Calculated properties

tetragonal LaOBr(001) on a cubic FeCo(110) substrate
functional: r2SCAN+rVV10
remark: this method missed its lab check
static permittivity of the film along the normal: 11.1